Calculated properties

Task: estimate the r2SCAN+rVV10 result for CsGaPo2 in C2/c.
Answer: unit cell volume (64 atoms) 2681 Å³

Task: estimate the r²SCAN result for Pb3Ga4Al6HfO20 in C2/m.
Answer: unit cell volume 860.9 Å³, number of formula units Z 2 and volume per atom 12.66 Å³

Q: What does HSE12 give for NbCu2 intermetallic in Fd-3m?
A: The unit cell volume (24 atoms) is 334.7 Å³.

Q: What does PBE+U give for Ba3RuFeO6 in R-3c?
A: The unit cell volume (hexagonal axes) is 1033 Å³ and the number of formula units Z is 6.

Q: What does r²SCAN give for Y2Ag2Te3Se in P-3m1?
A: The unit cell volume (16 atoms) is 446.0 Å³.

Task: estimate the PBE+D3(BJ) result for Ta3Nb3Br16 (tantalum niobium bromide) in Cm.
Answer: unit cell volume 1108 Å³ and number of formula units Z 2

Q: What does r²SCAN give for LaNi2GaSn intermetallic in P4/nmm?
A: The unit cell volume is 189.3 Å³ and the number of atoms in the cell is 10.

Q: What does PBEsol give for Zn2Sn2P3Sb in C2?
A: The unit cell volume (16 atoms) is 387.7 Å³.

Q: What does r2SCAN0 give for Sr26PbO27 (strontium lead oxide) in Fm-3m?
A: The unit cell volume (Z = 4) is 3666 Å³.

Task: estimate the HSE06 result for Li3AuO3 (lithium gold oxide) in C2/m.
Answer: unit cell volume 304.4 Å³ and number of atoms in the cell 28

Task: estimate the r2SCAN+D4 result for P2O2Cl2F2 in P21/m.
Answer: unit cell volume (16 atoms) 310.7 Å³ and volume per atom 19.42 Å³

Task: estimate the r²SCAN result for La2InTe (lanthanum indium telluride) in Fm-3m.
Answer: unit cell volume (Z = 4) 503.2 Å³

Task: estimate the r²SCAN result for PtGeSi in F-43m.
Answer: unit cell volume (12 atoms) 202.6 Å³

Task: estimate the r²SCAN result for Cd(HF)(AsF6)2 in P21/c.
Answer: unit cell volume (Z = 4) 901.0 Å³

Task: estimate the r²SCAN result for In3GaTeSe2S in Pm.
Answer: unit cell volume 219.9 Å³ and number of atoms in the cell 8

Q: What does HSE06 give for Y2SiGeO7 in P43?
A: The unit cell volume is 554.3 Å³ and the number of formula units Z is 4.

Task: estimate the vdW-DF-cx result for TaWMoRu intermetallic in F-43m.
Answer: unit cell volume 249.6 Å³ and number of formula units Z 4

Task: estimate the r2SCAN+D4 result for GeTe in Pmc21.
Answer: unit cell volume (8 atoms) 224.4 Å³

Q: What does r²SCAN give for AlIn2GaN4 (aluminum indium gallium nitride) in Cm?
A: The unit cell volume is 209.6 Å³, the number of formula units Z is 2 and the volume per atom is 13.10 Å³.

Q: What does PBEsol give for hcp Mo?
A: The unit cell volume (2 atoms) is 31.25 Å³ and the volume per atom is 15.63 Å³.

Task: estimate the PBE result for NbW intermetallic in R-3m.
Answer: unit cell volume (hexagonal axes) 406.6 Å³, number of atoms in the cell 24 and volume per atom 16.94 Å³

Q: What does r2SCAN+U+rVV10 give for TlSnVCl6 (thallium tin vanadium chloride) in P312?
A: The unit cell volume (Z = 1) is 265.6 Å³ and the volume per atom is 29.51 Å³.

Q: What does HSE06+D3 give for Nb2Te9 in C2/c?
A: The unit cell volume is 1432 Å³ and the number of formula units Z is 4.

Task: estimate the GFN1-xTB (tight binding) result for Al3P2As in Pmm2.
Answer: unit cell volume (12 atoms) 257.2 Å³ and volume per atom 21.43 Å³

Task: estimate the r2SCAN+SOC result for TiWB2 in Pmc21.
Answer: unit cell volume (8 atoms) 82.01 Å³

Q: What does PBE+D3(BJ) give for Ca2CdSnF8 (calcium cadmium tin fluoride) in P4mm?
A: The unit cell volume (Z = 1) is 179.5 Å³.

Task: estimate the PBEsol result for KSnP (potassium tin phosphide) in P63mc.
Answer: unit cell volume (6 atoms) 173.1 Å³

Task: estimate the HSE06 result for K2Pt3Se4 (potassium platinum selenide) in Fmmm.
Answer: unit cell volume (Z = 4) 973.3 Å³

Q: What does HSE06 give for HgBe4Te5 (mercury beryllium telluride) in I-4?
A: The unit cell volume (Z = 2) is 488.4 Å³.

Q: What does r²SCAN give for MnSc2S4 in Fd-3m?
A: The unit cell volume (56 atoms) is 1193 Å³ and the volume per atom is 21.30 Å³.

Task: estimate the PET-OMat-S (machine-learned potential) result for NaBi intermetallic in P4/mmm.
Answer: unit cell volume (2 atoms) 58.48 Å³

Q: What does PBE+D3(BJ) give for NbSnS2Se2 in P2/m?
A: The unit cell volume is 135.3 Å³, the number of formula units Z is 1 and the volume per atom is 22.54 Å³.